First-principles data

r²SCAN run on CuPtBa2Sb2 in #187 finished: DOS within ~0.2 eV of E_F = 0.414 states/eV per atom